DFT results

* ZnPtCa₂ (space group Amm2, orthorhombic): PET-MAD-S 1.6 (machine-learned potential) conventional cell volume 194.7 Å³, number of atoms in the cell 8
* Sn₂GeSiO₈ (space group Pm, monoclinic): PBE unit cell volume 128.3 Å³, number of formula units Z 1, volume per atom 10.69 Å³
* ScTiCu4SiAl (space group P4/mmm): PET-OMAD-S (machine-learned potential) cell volume V 107.2 Å³, number of atoms in the cell 8
* chalcopyrite AgAlSe2 (space group I-42d): r2SCAN cell volume V 393.1 Å³, number of atoms in the cell 16, volume per atom 24.57 Å³
* CsCl-type FeCo: LDA cell volume V (2 atoms) 21.28 Å³
* Au₃YS₃ (space group Pccm, orthorhombic): r²SCAN+rVV10 cell volume 1103 Å³, number of atoms in the cell 42, volume per atom 26.27 Å³
* Sn₂Au₉Ag (space group P-1, triclinic): r2SCAN volume of the conventional unit cell 245.8 Å³, number of formula units Z 1
* Al₅Sb₃Se₃ (space group Pmm2, orthorhombic): PBEsol cell volume 308.1 Å³, number of formula units Z 1, volume per atom 28.01 Å³
* BiAu₂Se (space group R-3m, rhombohedral): r2SCAN volume of the unit cell (hexagonal axes) 275.1 Å³, number of formula units Z 3
* AgAsSe₂ (space group P2₁/c, monoclinic): r2SCAN cell volume 387.5 Å³, number of formula units Z 4
* B2 ZnTm: LDA unit-cell volume (2 atoms) 40.77 Å³
* La₂SrBaF₁₀ (space group C2, monoclinic): r²SCAN+SOC unit-cell volume 442.0 Å³, number of formula units Z 2
* In₂MgNd₃ (space group P-3m1, trigonal): r2SCAN unit-cell volume 349.1 Å³, number of atoms in the cell 12, volume per atom 29.09 Å³
* La3Ru4Sn13 (space group Pm-3n): r2SCAN cell volume 950.4 Å³, number of formula units Z 2, volume per atom 23.76 Å³
* AlGaB₂P₄ (space group Pmm2, orthorhombic): LDA conventional cell volume (8 atoms) 146.1 Å³
* CaMg2P2 (space group P-3m1): HSE06 unit cell volume (5 atoms) 107.8 Å³
* Tl2Cu3O4 (space group C2/m): r²SCAN+rVV10 unit cell volume 287.8 Å³, number of atoms in the cell 18
* Bi₄Rh₇S₄ (space group C2/m, monoclinic): r2SCAN volume of the unit cell (Z = 2) 577.2 Å³, volume per atom 19.24 Å³
* InGa2Sb3 (space group C2221): r2SCAN cell volume V (Z = 4) 740.2 Å³
* GaSr₃O₂ (space group Pmmn, orthorhombic): r2SCAN volume of the conventional unit cell (Z = 8) 1034 Å³, volume per atom 21.54 Å³
* AuNb₄ (space group I4/m, tetragonal): SOGGA11 unit cell volume 177.4 Å³, number of formula units Z 2, volume per atom 17.74 Å³
* VNO (space group P21/c): PBEsol conventional cell volume (12 atoms) 105.6 Å³
* ordered Mg₀.₅Zn₀.₅Rh (space group Fm-3m, cubic): vdW-DF-C09 unit cell volume (16 atoms) 222.4 Å³
* Os₄EuB₄ (space group P4₂/nmc, tetragonal): r2SCAN cell volume V (Z = 2) 216.5 Å³
* Sc2TaBiN4 (space group P-6m2): PBE unit cell volume 98.91 Å³, number of formula units Z 1
* ScGa2RhO6 (space group P-1): r2SCAN unit cell volume (Z = 2) 227.6 Å³, volume per atom 11.38 Å³
* TiYEuO₅ (space group P2₁/m, monoclinic): r2SCAN unit cell volume 218.4 Å³, number of formula units Z 2
* cubic lanthanum iron oxide (space group Pm-3m, cubic): PBEsol (remark: doubtful) unit cell volume 55.15 Å³, number of formula units Z 1, volume per atom 11.03 Å³
* Al₃Pu (space group Pm-3m, cubic): HSE06 (remark: not the ground state) volume of the unit cell (4 atoms) 76.92 Å³
* CuCrO3 (space group Pnma): r²SCAN+U unit-cell volume (20 atoms) 184.6 Å³
* C2GeSi7 (space group Imm2): PBEsol cell volume 319.5 Å³, number of atoms in the cell 20
* NiO (nickelous oxide) (space group P4/nmm, tetragonal): vdW-DF2 volume of the unit cell (4 atoms) 48.29 Å³